Simulation summary

ordered InBr2.5Cl0.5 [#1] by HSE06+D3 → unit cell volume (8 atoms) 254.9 Å³
Ni2CrO5 [I41/amd] by r²SCAN → unit cell volume (32 atoms) 361.0 Å³, volume per atom 11.28 Å³
ordered Sr0.5Ca0.5TiO3 [#123] by PBEsol → unit cell volume (10 atoms) 115.9 Å³
wurtzite CdO by SevenNet-0 (machine-learned potential) → unit cell volume 68.11 Å³, number of formula units Z 2
BaMoBiO6 [#149] by SevenNet-l3i5 (machine-learned potential) → unit cell volume 158.3 Å³, number of formula units Z 1
Ni2Mn3O8 [Cmce] by PBE+U → unit cell volume 559.5 Å³, number of formula units Z 4
PtGeO3 [C2/c] by r²SCAN → unit cell volume (Z = 32) 1690 Å³
A15 Mo3Al [#223] by HSE06 → unit cell volume 119.0 Å³, number of formula units Z 2, volume per atom 14.87 Å³